r2SCAN meta-GGA run on MoMnPt6 (P4/mmm) finished: interband imaginary permittivity ε″ at 3 eV = 25, interband imaginary permittivity ε″ at 5 eV = 6.5